Q: What does a fit to the RPA's screening (on r2SCAN's bands) give for MgHgSi2As4 in I-4, #82?
A: The inverse screening length is 1.19 Å⁻¹.

Q: What does r2SCAN with spin–orbit coupling give for negative charge carriers (e⁻) in Bi2GeO5 in C2/c, #15?
A: The Seebeck coefficient at 600 K and a carrier concentration of 1e+18 cm⁻³ is -641 μV K⁻¹, the Seebeck coefficient at 600 K and a carrier concentration of 1e+19 cm⁻³ is -443 μV K⁻¹, the Seebeck coefficient at 600 K and a carrier concentration of 1e+20 cm⁻³ is -248 μV K⁻¹ and the Seebeck coefficient at 600 K and a carrier concentration of 1e+21 cm⁻³ is -68 μV K⁻¹.

Task: estimate the r2SCAN+rVV10 result for P63/mmc Ti2AlC(0001) on Pbcn BiVO4(010).
Answer: minimum interfacial distance 1.92 Å and interfacial dipole energy -0.06 eV

Q: What does r2SCAN with HSE06 band edges give for F on O's site in SrCa(CO3)2 in Pmc21 (site 2b at 0.5 0.15 0.88, in the growth that favours it most)?
A: The defect formation energy of the +1 charge state for EF at the valence band edge is -1.03 eV, the defect formation energy of the 0 charge state for EF at the valence band edge is 2.58 eV and the defect formation energy of the -1 charge state for EF at the valence band edge is 6.49 eV.

Q: What does DFT-HSE06 give for Ga6N2P3As in P3m1 (+4.5% shear strain between [1-100] and [0001])?
A: The calculated energy gap is 0.00 eV.

Task: estimate the r2SCAN+rVV10 result for C13H22B2N2Zn in P-1.
Answer: nitrogen 2p occupation number per atom 3.7, centre of gravity of the occupied N 2p states with respect to the top of the valence band -3.75 eV, hydrogen 1s occupation number per atom 0.8, centre of gravity of the occupied H 1s states with respect to the top of the valence band -3.54 eV, zinc 3d occupation number per atom 10 and centre of gravity of the occupied Zn 3d states with respect to the top of the valence band -4.27 eV

Q: What does PBEsol+D3 give for Cu2SiSeTe2 in Cmc21 (remark: doubtful: the gap is so narrow that the bands may be inverted)?
A: The hole effective mass (harmonic mean over directions) is 0.451 m₀.

Q: What does DFT-r2SCAN give for a neutral missing calcium atom in CaB2C2 in I4/mcm, #140 (Ca-rich)?
A: The E_f is 5.46 eV.

Task: estimate the DFT-r2SCAN result for MgTiZnIn in Pmmm, #47.
Answer: real part of the dielectric function at 633 nm 2.9 and imaginary part of the dielectric constant at a wavelength of 633 nm 22

Task: estimate the DFT-r2SCAN result for Sc4Co2RuSn in R-3m, #166.
Answer: volume per atom 17.8 Å³/atom

Task: estimate the TM result for La4Pd3O8 in I4/mmm (+0.8% biaxial strain in the (001) plane).
Answer: density of states N(E) averaged over approximately EF ± 0.4 eV 0.156 states/eV per atom

Q: What does DFT-r2SCAN give for TiNb2O7 (titanium niobate) in Cm, #8?
A: The distance to the convex hull is 9 meV per atom, the cohesive energy of the solid is 6.75 eV atom⁻¹ and the density ρ is 4.29 g/cm3.
Experiment gives TiNb2O7 (monoclinic, C2/m) a density of 4.34 g/cm³.

Q: What does DFT-PBEsol give for MgCdPt2In2 in P-4m2, #115?
A: The volume per atom is 21.1 Å³/atom.

Task: estimate the DFT-r2SCAN result for MgAl2TiO6 in R3, #146 (-3.6% uniaxial strain along [0001]).
Answer: volume per atom 9.1 Å³/atom

Q: What does r2SCAN with HSE06 band edges give for interstitial Be in ZnBe2Se3 in Cc (remark: further charges may be stable)?
A: The no-phonon line energy for hole trapping by the defect in charge state +1 is 2.47 eV, the Franck-Condon shift dFC for capture of a hole by a center of charge +1 is 0.98 eV, the mean phonon energy ħω for hole capture at q = +1 is 26 meV, the lower limit of the Huang-Rhys parameter for hole capture at q = +1 is 37.5, the classical barrier height Eb for nonradiative h⁺ capture at q = +1 is 0.57 eV and the PL peak position for radiative hole capture by the +1 charge state is 1.49 eV.

Q: What does DFT-r2SCAN give for Pt2InGe in Pmmn?
A: The K0 is 148 GPa.

Task: estimate the r2SCAN+rVV10 result for Na2PdS2 in Cmc21.
Answer: heat of formation -0.99 eV atom⁻¹

Task: estimate the DFT-r2SCAN result for Hf2Ni2Rh4C in I4/mmm, #139.
Answer: average QTAIM atomic volume of Hf 12.2 Å^3, average QTAIM atomic volume of Ni 11.9 Å^3, average QTAIM atomic volume of Rh 16.3 Å^3 and average QTAIM atomic volume of C 7.1 Å^3

Q: What does DFT-PBEsol give for GaAl4P4As in R3m, #160 (+2.4% shear strain between [0001] and [11-20])?
A: The energy at which optical absorption first reaches 10 per micrometre is 2.928 eV, the R at 589 nm is 31.44 %, the n(589 nm) is 3.552, the 589 nm extinction coefficient is 0.045, the n(193 nm) is 1.212 and the 193 nm extinction coefficient is 2.777.

Q: What does r2SCAN+rVV10 with HSE06 band edges give for lanthanum scandate (001)/barium stannate (110) (remark: this method missed its lab check)?
A: The band offset VBM(film) − VBM(substrate) is 0.46 eV.

Task: estimate the DFT-r2SCAN result for BaNi2Ga in R-3m, #166.
Answer: density of states N(E) averaged over approximately EF ± 0.4 eV 0.635 states/eV per atom

Task: estimate the DFT-r2SCAN result for CuPtPSe2 in Cmc2_1, #36.
Answer: calculated electronic band gap Eg with SOC included 0.00 eV

Task: estimate the DFT-r2SCAN result for FeAsP in P2_1/c, #14.
Answer: vibrational free energy at 50 K 52 meV per atom, vibrational free energy at 100 K 51 meV per atom, vibrational free energy at 200 K 42 meV per atom, vibrational free energy at 298 K 25 meV per atom, vibrational free energy at 600 K -68 meV per atom and vibrational free energy at 1000 K -249 meV per atom

Task: estimate the r2SCAN with spin–orbit coupling result for Ba2CaGa2P4 in C2/m, #12 (remark: The undoped crystal's own electrons and holes change the coefficient by 10 μV/K or more up to 10¹⁹ per cm³ at 600 K and up to 10²⁰ at 900 K, and the second set's often at heavier doping and lower temperature too. Those values, of which some even have their sign reversed, hang on the gap, and on giving electrons and holes the same relaxation time. r2SCAN usually makes a gap too narrow. HSE06 gives these bands a gap of 0.86 eV).
Answer: Seebeck coefficient α (undoped, direction of maximum σ, T = 300 K) -535 μV K⁻¹, Seebeck coefficient α (undoped, direction of maximum σ, T = 600 K) -341 μV K⁻¹, Seebeck coefficient α (undoped, direction of maximum σ, T = 900 K) -266 μV K⁻¹, Seebeck coefficient α without doping (second most conductive axis, T = 300 K) 397 μV K⁻¹, Seebeck coefficient α without doping (second most conductive axis, T = 600 K) 337 μV K⁻¹ and Seebeck coefficient α without doping (second most conductive axis, T = 900 K) 316 μV K⁻¹

Task: estimate the DFT-HSE06 result for C9H10CuN6O in P-1, #2.
Answer: calculated minimum direct band gap 2.98 eV

Task: estimate the rSCAN result for CuSnS3 in R-3, #148.
Answer: density of states N(E) averaged over approximately EF ± 0.2 eV 0.652 states/eV per atom

Q: What does DFT-r2SCAN give for Ca3Pd6Sn5 in Pmmn?
A: The N(EF) with SOC is 0.44 per eV per atom.

Task: estimate the DFT-r2SCAN result for LaScRh2Ga2 in P-3m1, #164.
Answer: calculated energy gap 0.00 eV

Task: estimate the DFT-r2SCAN result for Cs2Eu(CO3)2 in R-3m, #166.
Answer: effective mass of electrons 0.93 m₀

Q: What does r2SCAN with HSE06 band edges give for Pt2Si on AlGaN2(0001) (remark: this method failed its lab check)?
A: The n-type SBH is 1.55 eV and the p-type SBH is 2.63 eV.

Task: estimate the r2SCAN with HSE06 band edges result for a copper antisite on the tin site in wurtz-stannite copper cadmium tin sulphide (in the growth that favours it most).
Answer: defect formation energy of the 0 charge state for EF at the valence band edge 1.92 eV, defect formation energy of the -1 charge state for EF at the valence band edge 1.94 eV, defect formation energy of the -2 charge state for EF at the valence band edge 3.26 eV and defect formation energy of the -3 charge state for EF at the valence band edge 5.10 eV

Task: estimate the r2SCAN+U shifted to the HSE06 gap result for chiolite-type Na5Cr3F14.
Answer: refractive index in the long-wavelength limit 1.45, high-frequency relative permittivity 2.11, n(589 nm) 1.46, long-wavelength birefringence 0.014, Δn(589 nm) 0.015 and Abbe's number 68